Calculated properties

According to r2SCAN+rVV10, Pd(001) in contact with baryte-structured BaSO4(001) has a spacing of 2.10 Å.